DFT results

We ran r2SCAN+rVV10 on monoclinic C₆H₈CdI₂N₄ (space group C2/c) and found that its ρ_calc is 2.95 g cm⁻³.
When FeB-type HfB (space group Pnma) is calculated with r2SCAN, the ρ_calc is 12.17 g cm⁻³, the ΔE vs. competing phases is 15 meV/atom and the total density of states (TDOS) at E_F is 0.37 per eV per atom. As measured, HfB (Pnma) has a density of 12.19 g/cm³ (orthorhombic, theoretical density).
We ran r2SCAN on triclinic CuIrO₃ (space group P-1) and found that its ρ_calc is 9.64 g cm⁻³, its ΔE vs. competing phases is 61 meV/atom, its E_coh per atom is 4.73 eV per atom and its total density of states (TDOS) at E_F is 0.35 per eV per atom.
We ran r2SCAN on rhombohedral WO₃ (tungsten(VI) oxide) (space group R-3c) and found that its ρ_calc is 7.37 g cm⁻³. Experiment gives WO3 (P21/c) a density of 7.16 g/cm³ (crystalline, approximate).
We ran r2SCAN+rVV10 on CuTe2Se2 (space group C2/c) and found that its ρ_calc is 6.10 g cm⁻³.
When tetragonal ZrNbFe₂Ru₂Sn₂ (space group P-4m2) is calculated with r2SCAN+rVV10, the ρ_calc is 9.65 g cm⁻³, the ΔE vs. competing phases is 118 meV/atom, the E_coh per atom is 5.64 eV per atom and the total density of states (TDOS) at E_F is 0.51 per eV per atom.
We ran r2SCAN+U on Gd3MoO7 (space group P212121) and found that its ρ_calc is 7.63 g cm⁻³ and its ΔE vs. competing phases is 3 meV/atom.
When monoclinic In₂SbTe₂ (space group Pm) is calculated with r2SCAN+rVV10, the ρ_calc is 5.46 g cm⁻³, the ΔE vs. competing phases is 26 meV/atom and the E_coh per atom is 2.94 eV per atom.